Computed values

At the optB88-vdW level, AuCu₂Al in Pmmm, #47 shows a density of states N(E) averaged over approximately E_F ± 0.2 eV of 0.314 states/eV per atom and a mean magnitude of the group velocity on the Fermi surface of 9.355 10⁵ m/s.